At the DFT-r2SCAN level, Sr2Co3RuGe4 [#115] shows an elastic constant (C11) of 171 GPa, an elastic constant (C12) of 38.0 GPa, an elastic constant (C13) of 47.8 GPa, an elastic constant (C33) of 94.6 GPa, an elastic constant (C44) of 61.5 GPa and an elastic constant (C66) of 64.1 GPa.

According to DFT-r2SCAN, Pd7In3 [#12] has an elastic constant (C11) of 229 GPa, an elastic constant (C12) of 133 GPa, an elastic constant (C13) of 103 GPa, an elastic constant (C22) of 202 GPa, an elastic constant (C23) of 127 GPa and an elastic constant (C33) of 217 GPa.

At the DFT-r2SCAN level, La3Ag4Sn2 [C2/m] shows an elastic constant (C46) of -1.7 GPa.

According to r2SCAN+rVV10, Sc2Te3 [#11] has an elastic constant (C46) of 5.9 GPa.

At the DFT-r2SCAN level, Sc2FeNiC [#123] shows an elastic constant (C11) of 263 GPa, an elastic constant (C12) of 45.6 GPa, an elastic constant (C13) of 39.5 GPa, an elastic constant (C33) of 332 GPa, an elastic constant (C44) of 44.5 GPa and an elastic constant (C66) of 51.9 GPa.

At the r2SCAN+rVV10 level, PdC4N2H6Br2 [#14] shows an elastic constant (C44) of 2.2 GPa, an elastic constant (C55) of 8.7 GPa, an elastic constant (C66) of 7.8 GPa, an elastic constant (C15) of 1.1 GPa, an elastic constant (C25) of -2.9 GPa and an elastic constant (C35) of 4.2 GPa.

At the DFT-r2SCAN level, LaPd2Cu3 [#65] shows an elastic constant (C11) of 207 GPa, an elastic constant (C12) of 86.3 GPa, an elastic constant (C13) of 82.3 GPa, an elastic constant (C22) of 201 GPa, an elastic constant (C23) of 87.9 GPa and an elastic constant (C33) of 223 GPa.

According to r2SCAN+U, PrCrO3 [#62] has an elastic constant (C44) of 98.5 GPa, an elastic constant (C55) of 116 GPa and an elastic constant (C66) of 103 GPa.